Simulation summary

LiLa2AuO6 (No. 14), element: Au / a learned potential, harmonic, on a structure that the potential relaxed and DFT didn't / edge ratio ν_high/ν_low of the lowest-lying vibrational band gap predicted by an ML potential (1 for a gapless spectrum) 1.15 / E_ZP (ML potential) 61.5 meV/atom / S_vib (298 K, MLIP) 210 J/(mol K) / average vibrational frequency of Au from a machine-learning potential 210 1/cm
SrO2 (I4/mmm) / a learned potential, harmonic, on a structure that the potential relaxed and DFT didn't / edge ratio ν_high/ν_low of the lowest-lying vibrational band gap predicted by an ML potential (1 for a gapless spectrum) 2.26 / E_ZP (ML potential) 50.3 meV/atom / S_vib (298 K, MLIP) 80.7 J/(mol K); vs experiment: standard entropy = 59 J/(mol K) (298 K)
NiAu2ZrO4 (No. 6) / PET-OMat, harmonic, on a structure that the potential relaxed and DFT didn't / edge ratio ν_high/ν_low of the lowest-lying vibrational band gap predicted by an ML potential (1 for a gapless spectrum) 1 / E_ZP (ML potential) 52.9 meV/atom / S_vib (298 K, MLIP) 210.4 J/(mol K)
Ta11NiSi4 (No. 2) / a learned potential, harmonic, on a structure that the potential relaxed and DFT didn't / edge ratio ν_high/ν_low of the lowest-lying vibrational band gap predicted by an ML potential (1 for a gapless spectrum) 1.53 / E_ZP (ML potential) 36.3 meV/atom / S_vib (298 K, MLIP) 509 J/(mol K)
Sr2Co2ScN3 (Cmc21) / PET-OMat, harmonic, on a structure that the potential relaxed and DFT didn't / edge ratio ν_high/ν_low of the lowest-lying vibrational band gap predicted by an ML potential (1 for a gapless spectrum) 1.25 / E_ZP (ML potential) 56.2 meV/atom / S_vib (298 K, MLIP) 200.0 J/(mol K)
Ni3Ge2 (No. 62) / a learned potential, harmonic, on a structure that the potential relaxed and DFT didn't / edge ratio ν_high/ν_low of the lowest-lying vibrational band gap predicted by an ML potential (1 for a gapless spectrum) 1 / E_ZP (ML potential) 34.4 meV/atom / S_vib (298 K, MLIP) 155.0 J/(mol K)
YCrWO6 (No. 149) / a learned potential, harmonic, on a structure that the potential relaxed and DFT didn't / edge ratio ν_high/ν_low of the lowest-lying vibrational band gap predicted by an ML potential (1 for a gapless spectrum) 1.19 / E_ZP (ML potential) 71.9 meV/atom / S_vib (298 K, MLIP) 162.0 J/(mol K)
NiTaO3 (No. 2) / a learned potential, harmonic, on a structure that the potential relaxed and DFT didn't / edge ratio ν_high/ν_low of the lowest-lying vibrational band gap predicted by an ML potential (1 for a gapless spectrum) 1 / E_ZP (ML potential) 63.8 meV/atom / S_vib (298 K, MLIP) 110.0 J/(mol K)
La5Rh3 (No. 82) / a learned potential, harmonic, on a structure that the potential relaxed and DFT didn't / edge ratio ν_high/ν_low of the lowest-lying vibrational band gap predicted by an ML potential (1 for a gapless spectrum) 1 / E_ZP (ML potential) 16.4 meV/atom / S_vib (298 K, MLIP) 386.4 J/(mol K)